DFT results

r2SCAN meta-GGA gives the hexagonal ZrNbGa (10-10) surface [#194] a surface energy per unit area of 2.13 J/m^2.